First-principles data

ordered Zn0.25Cd0.75S0.25Se0.25Te0.5 (Pm)
functional: SevenNet-l3i5 (machine-learned potential)
cell volume V (8 atoms): 241.9 Å³
volume per atom: 30.23 Å³

SrSiVSbO8 (P3)
functional: LDA+U
cell volume V: 149.9 Å³
number of atoms in the cell: 12

Al2O3 (R3m)
functional: rigid-ion Morse (force field)
volume of the unit cell (hexagonal axes): 131.8 Å³
number of formula units Z: 3

Mo3Ag (Pm-3m)
functional: r2SCAN
volume of the unit cell (Z = 1): 62.80 Å³

LuTlPo2 (R-3m)
functional: PBEsol
unit cell volume (hexagonal axes, Z = 3): 410.5 Å³

germanium ditelluride (P4_2/nmc)
functional: PBE+D3(BJ)
unit cell volume: 183.6 Å³
number of atoms in the cell: 6
volume per atom: 30.59 Å³

Zn3Sn4O7 (Cmc2_1)
functional: HSE06
cell volume: 961.5 Å³
number of formula units Z: 4

Mo4TcP5 (P-6m2)
functional: PBEsol
volume of the conventional unit cell (10 atoms): 140.3 Å³

TiAg2Al (P4/mmm)
functional: rMS-RPBEl
volume of the unit cell (4 atoms): 66.79 Å³

Pb4GeTe5 (I4)
functional: r2SCAN
unit cell volume (20 atoms): 674.1 Å³

MgCuInTe3 (Cm)
functional: PBEsol
unit cell volume (12 atoms): 369.9 Å³
volume per atom: 30.83 Å³

Ga2AlNAs2 (P3m1)
functional: PBEsol
volume of the unit cell: 110.0 Å³
number of formula units Z: 1

B1 zinc oxide
functional: PET-OMAD-S (machine-learned potential)
volume of the conventional unit cell: 77.71 Å³
number of atoms in the cell: 8

Cs4Mg2PbSn (Amm2)
functional: r2SCAN
unit-cell volume: 776.8 Å³
number of formula units Z: 2

Sc3Ru2Pt (P4/mmm)
functional: LDA
volume of the conventional unit cell (Z = 1): 95.19 Å³
volume per atom: 15.86 Å³

ScAl2SiSe4 (P-3m1)
functional: HSE06
volume of the conventional unit cell (16 atoms): 419.0 Å³
volume per atom: 26.19 Å³

BaSnZr2O6 (Pmm2)
functional: MACE-MPA-0+D3(BJ) (machine-learned potential)
unit cell volume: 150.9 Å³
number of formula units Z: 1

TaNb2N5 (Cmc2_1)
functional: r²SCAN+SOC
unit cell volume: 410.0 Å³
number of formula units Z: 4

B3N2P (P3m1)
functional: BEEF-vdW
volume of the conventional unit cell: 46.90 Å³
number of formula units Z: 1

NiSn2 (Fm-3m)
functional: LDA
volume of the conventional unit cell (Z = 4): 230.7 Å³
volume per atom: 19.23 Å³

tungsten digermanide (I4/mmm)
functional: r2SCAN
volume of the unit cell (Z = 2): 90.36 Å³

ordered Zn0.75Cd0.25S0.25Te0.75 (R3m)
functional: PBEsol
unit cell volume (hexagonal axes, 24 atoms): 648.6 Å³

vacancy-ordered double perovskite K2TiCl6 (Fm-3m)
functional: r2SCAN
unit-cell volume (36 atoms): 946.4 Å³

NaNiMnO4 (R-3m)
functional: r2SCAN
cell volume V (hexagonal axes, Z = 6): 426.3 Å³